Q: What does the Bethe-Salpeter equation (on r2SCAN's bands) give for Mg₃Pd(OH)₆Cl₂ in C2/m, #12?
A: The BSE binding energy of the lowest singlet exciton is 2.694 eV, the splitting between the lowest singlet and the lowest bright exciton is 1917 meV, the splitting between the lowest singlet and the first non-dark singlet is 1917 meV, the total oscillator strength f_tot of the first bright exciton is 0.17 per nm³, the f_osc (first bright exciton, optimal polarization) is 0.5 per nm³ and the exciton singlet–triplet splitting is 862.3 meV.

Q: What does the Bethe-Salpeter equation (on r2SCAN's bands) give for lanthanum tantalate (LaTaO₄) in Cmc2₁, #36 (gap: HSE06)?
A: The BSE binding energy of the lowest singlet exciton is 0.543 eV, the splitting between the lowest singlet and the lowest bright exciton is 134 meV, the splitting between the lowest singlet and the first non-dark singlet is 134 meV, the total oscillator strength f_tot of the first bright exciton is 0.50 per nm³, the f_osc (first bright exciton, optimal polarization) is 1.5 per nm³ and the exciton singlet–triplet splitting is 49.7 meV.